Formula	Space group	Theory	Result
LaY2Mg3Ir2Pd	Amm2	r2SCAN	E_above_hull 3 meV per atom; cohesive energy 4.65 eV/atom; density of states at the Fermi energy 0.58 per eV per atom; bare linear specific-heat coefficient γb 12.24 mJ/(mol K²); theoretical density 7.58 g/cm³; DFT+SOC formation energy -0.678 eV/atom
Cs2CaYbAs2	P-4m2	r2SCAN+rVV10	E_above_hull 6 meV per atom; cohesive energy 3.08 eV/atom; density of states at the Fermi energy 0.22 per eV per atom; bare linear specific-heat coefficient γb 3.06 mJ/(mol K²); theoretical density 4.85 g/cm³; DFT+SOC formation energy -1.051 eV/atom
Ca2Pd2Bi	Immm	r2SCAN	E_above_hull 48 meV per atom; cohesive energy 3.72 eV/atom; density of states at the Fermi energy 0.37 per eV per atom; bare linear specific-heat coefficient γb 4.40 mJ/(mol K²); theoretical density 7.09 g/cm³; DFT+SOC formation energy -0.769 eV/atom
Mn5S6	P-31c	r2SCAN	E_above_hull 43 meV per atom; cohesive energy 4.06 eV/atom; density of states at the Fermi energy 0.29 per eV per atom; bare linear specific-heat coefficient γb 7.6 mJ/(mol K²); theoretical density 3.99 g/cm³
Sc6Pd5Cu	Immm	r2SCAN	E_above_hull 1 meV per atom; cohesive energy 4.85 eV/atom; density of states at the Fermi energy 0.66 per eV per atom; bare linear specific-heat coefficient γb 18.7 mJ/(mol K²); theoretical density 6.75 g/cm³
LaY2In	Imm2	r2SCAN	E_above_hull 82 meV per atom; cohesive energy 3.94 eV/atom; density of states at the Fermi energy 0.85 per eV per atom; bare linear specific-heat coefficient γb 8.00 mJ/(mol K²); theoretical density 5.70 g/cm³
AgSn	P21/m	r2SCAN	E_above_hull 115 meV per atom; cohesive energy 2.95 eV/atom; density of states at the Fermi energy 0.36 per eV per atom; bare linear specific-heat coefficient γb 1.70 mJ/(mol K²); theoretical density 8.56 g/cm³; DFT+SOC formation energy 0.118 eV/atom
Pd13In5	C2/m	r2SCAN	E_above_hull 19 meV per atom; cohesive energy 4.13 eV/atom; density of states at the Fermi energy 0.26 per eV per atom; bare linear specific-heat coefficient γb 10.8 mJ/(mol K²); theoretical density 11.15 g/cm³
Ti4VIn3	P4/mmm	r2SCAN	E_above_hull 35 meV per atom; cohesive energy 4.02 eV/atom; density of states at the Fermi energy 0.65 per eV per atom; bare linear specific-heat coefficient γb 12.24 mJ/(mol K²); theoretical density 6.74 g/cm³
La2Sc2O5	Imma	r2SCAN	E_above_hull 88 meV per atom; cohesive energy 6.81 eV/atom; density of states at the Fermi energy 0.04 per eV per atom; bare linear specific-heat coefficient γb 0.90 mJ/(mol K²); theoretical density 5.68 g/cm³
Pt2Mo-type MoNi2	Immm	r2SCAN	E_above_hull 6 meV per atom; cohesive energy 5.02 eV/atom; density of states at the Fermi energy 0.69 per eV per atom; bare linear specific-heat coefficient γb 4.86 mJ/(mol K²); theoretical density 9.83 g/cm³
La2RhZn3Ga4	P-4m2	r2SCAN	E_above_hull 61 meV per atom; cohesive energy 3.51 eV/atom; density of states at the Fermi energy 0.54 per eV per atom; bare linear specific-heat coefficient γb 12.7 mJ/(mol K²); theoretical density 7.35 g/cm³
MgPtAl	P-62m	r2SCAN	E_above_hull 29 meV per atom; cohesive energy 4.55 eV/atom; density of states at the Fermi energy 0.33 per eV per atom; bare linear specific-heat coefficient γb 2.34 mJ/(mol K²); theoretical density 8.14 g/cm³; DFT+SOC formation energy -0.870 eV/atom
Na3Pt10Si5	R32	r2SCAN	E_above_hull 0.0 meV per atom; cohesive energy 5.35 eV/atom; density of states at the Fermi energy 0.35 per eV per atom; bare linear specific-heat coefficient γb 14.8 mJ/(mol K²); theoretical density 11.77 g/cm³; DFT+SOC formation energy -0.686 eV/atom
Cu3AsTe4	I-42m	r2SCAN+rVV10	E_above_hull 13 meV per atom; cohesive energy 3.22 eV/atom; density of states at the Fermi energy 0.28 per eV per atom; bare linear specific-heat coefficient γb 5.28 mJ/(mol K²); theoretical density 6.18 g/cm³; DFT+SOC formation energy -0.038 eV/atom
ZrFe4Ge2	Pnnm	r2SCAN	E_above_hull 42 meV per atom; cohesive energy 4.85 eV/atom; density of states at the Fermi energy 0.43 per eV per atom; bare linear specific-heat coefficient γb 7.00 mJ/(mol K²); theoretical density 7.66 g/cm³